crystal  space group  method  hole mass (along c) [m_e]  hole mass (along b) [m_e]
SrCuVO₄(OH)  P2₁2₁2₁  DFT (r2SCAN)  3.4  5.5